DFT results

- NiPd in I4_1/amd: EAM (force field) C44 70.45 GPa, Poisson's ratio (Hill) 0.367
- AgCdCrF5 in Pmmm: r²SCAN+U maximum magnetic moment on an individual atom 2.89 μ_B, magnetic polarization J 0.00 T, energy change from FM to the most stable non-FM ordering -48 meV per magnetic atom
- cesium nickel tribromide in Pm-3m, transition: Néel: r²SCAN+rVV10 fit to orders Curie–Weiss temperature ΘCW from exchange parameters fitted to magnetic orderings -1037 K, spin-wave bandwidth from exchange constants fitted to magnetic orderings 204 meV, magnon speed from a fit to the energies of magnetic configurations 91.1 km s⁻¹ [observed: CsNiBr3 (P63/mmc): Curie-Weiss temperature -85 K]
- MoTe2 doped to 10^19.5 cm⁻³ with niobium and grown at 800 °C with the anion chemical potential a fraction 0.8 of the way from the anion-poor to the anion-rich limit: HSE06 defect energies with mass action log₁₀ of the free-hole density nh in cm⁻³ 18.93, dopant supersaturation -0.581 eV
- NbW in Imma: r²SCAN bulk resistivity at room temperature 6.1 μΩ·cm
- LiPdBe2 in Fm-3m: r²SCAN calculated density 5.09 g cm⁻³, DOS at the Fermi level 0.298 per eV per atom
- Li2ZnF4 in C2/m: rev-vdW-DF2 calculated density 3.15 g cm⁻³, energy relative to competing phases 18 meV/atom
- KBaOs2O6 in Fm-3m: r²SCAN modulus of rigidity 103 GPa, tensile modulus 265 GPa